DFT results

crystalline Mo3Ta on amorphous ZrO2 was studied in r²SCAN with HSE06 band edges (remark: a learned potential made the glass; doubtful), where its p-SBH equals 3.833 eV. Within r²SCAN with HSE06 band edges, an AgAu electrode on a-SiO2 (remark: a learned potential made the glass; doubtful) is found to have a p-SBH of 4.98 eV. Within r²SCAN with HSE06 band edges, a crystalline AlTi electrode on a-Al2O3, interfacial oxygen 2 nm⁻² (remark: a learned potential made the glass; doubtful) is found to have a p-SBH of 4.905 eV. Within r²SCAN with HSE06 band edges, a Tc3Si electrode on a-Al2O3 (remark: a learned potential made the glass; doubtful) is found to have a p-SBH of 4.09 eV. a film of Ca on ZnS(001) was studied in r²SCAN with HSE06 band edges (remark: this method failed a lab check: a barrier's change between two contacts on one III–V crystal; this method failed a lab check: a barrier's change between two nitrides or other such compounds on Si or Ge), where its p-SBH equals 2.40 eV. Within r²SCAN with HSE06 band edges, a largely disordered Ir3Lu electrode on a-ZrO2, interfacial oxygen 7 nm⁻² (remark: a learned potential made the glass; doubtful) is found to have a p-SBH of 2.942 eV. a Ta3Mo electrode on a-ZrO2 was studied in r²SCAN with HSE06 band edges (remark: a learned potential made the glass; doubtful), where its p-SBH equals 3.91 eV. Fm-3m LaSb(100) on Pbcn BiVO4(010) was studied in r²SCAN+rVV10 with HSE06 band edges (remark: this method failed a lab check: a barrier's change between two metals on one substrate), where its p-SBH equals 3.24 eV. a PbSc electrode on a-HfSiO4 was studied in r²SCAN with HSE06 band edges (remark: a learned potential made the glass; doubtful), where its p-SBH equals 4.984 eV. a MnRh electrode on a-Al2O3 was studied in r²SCAN with HSE06 band edges (remark: a learned potential made the glass; doubtful), where its p-SBH equals 3.83 eV. Within r²SCAN with HSE06 band edges, a crystalline Mg electrode on a-HfO2 (remark: a learned potential made the glass; doubtful) is found to have a p-SBH of 4.536 eV. a NbRu electrode on a-Al2O3 was studied in r²SCAN with HSE06 band edges (remark: a learned potential made the glass; doubtful), where its p-SBH equals 4.277 eV.